When RbPaSe3 [Pm-3m] is calculated with r2SCAN+rVV10, the conventional cell volume (5 atoms) is 164.0 Å³.

When LiMn6In3Sb3 [P-6m2] is calculated with SevenNet-0 (machine-learned potential), the unit cell volume is 231.2 Å³ and the number of atoms in the cell is 13.

We ran GGA-PBE on LaY4As5 [R-3m] and found that its cell volume (hexagonal axes, Z = 3) is 770.6 Å³.

We ran r2SCAN+rVV10 on Ca3Al2As4 [C2/c] and found that its unit cell volume (36 atoms) is 860.8 Å³ and its volume per atom is 23.91 Å³.

When RuNiP [F-43m] is calculated with r²SCAN, the unit cell volume is 152.8 Å³ and the number of formula units Z is 4.

When ordered PbZr0.5Ti0.5O3 [P4mm] is calculated with LDA, the cell volume (10 atoms) is 130.4 Å³ and the volume per atom is 13.04 Å³.

When CuSbTe2O8 [Pm] is calculated with MACE-MPA-0 (machine-learned potential), the unit cell volume (Z = 1) is 203.2 Å³.

We ran GGA-PBE on gadolinium oxytelluride [I4/mmm] and found that its cell volume V (10 atoms) is 200.6 Å³ and its volume per atom is 20.06 Å³.

We ran HSE06+D3 on ZrSn2S2Se4 [Cm] and found that its cell volume (Z = 2) is 463.3 Å³.

We ran LDA on antimony tritelluride [R-3m] and found that its unit cell volume (hexagonal axes, 15 atoms) is 470.8 Å³.

When Cr4GeC2S [P-6m2] is calculated with r²SCAN, the cell volume (8 atoms) is 94.56 Å³.

We ran MACE-MPA-0 (machine-learned potential) on RuCo4Cu3 [Pmmm] and found that its conventional cell volume is 93.74 Å³, its number of atoms in the cell is 8 and its volume per atom is 11.72 Å³.

When calcia is calculated with GGA-PBEsol, the unit-cell volume is 108.4 Å³ and the number of formula units Z is 4.

When Lu2PBi [P4/nmm] is calculated with SOGGA11, the volume of the conventional unit cell (Z = 2) is 236.5 Å³ and the volume per atom is 29.57 Å³.

When Mo2N3 [P63/mcm] is calculated with r²SCAN, the cell volume is 399.2 Å³, the number of atoms in the cell is 40 and the volume per atom is 9.980 Å³.

We ran GGA-PBEsol on VCo [Pm-3m] and found that its unit cell volume is 23.28 Å³, its number of atoms in the cell is 2 and its volume per atom is 11.64 Å³.

When lithium aluminum disulfide [P3m1] is calculated with PET-OMat-S (machine-learned potential), the unit-cell volume is 80.42 Å³ and the number of atoms in the cell is 4.

When BaLa2O4 [P21/m] is calculated with r²SCAN, the unit-cell volume is 288.5 Å³, the number of atoms in the cell is 14 and the volume per atom is 20.61 Å³.

We ran r²SCAN on Ni3In2 [Fddd] and found that its unit cell volume is 592.5 Å³ and its number of atoms in the cell is 40.

When Sr5C2Te [P2/c] is calculated with r²SCAN, the unit-cell volume is 2502 Å³ and the number of atoms in the cell is 64.

When rhombohedral perovskite potassium niobium oxide is calculated with PET-OMat-S (machine-learned potential), the cell volume V (hexagonal axes) is 205.5 Å³ and the number of atoms in the cell is 15.

When B3P2Sb [P3m1] is calculated with HISS, the unit cell volume (12 atoms) is 161.5 Å³ and the volume per atom is 13.46 Å³.

We ran PET-MAD-S 1.6 (machine-learned potential) on InGaNAs [Cm] and found that its unit cell volume (Z = 6) is 455.4 Å³.

We ran r2SCANh on Bi3ThGe5BO18 [P1] and found that its cell volume V (28 atoms) is 394.8 Å³.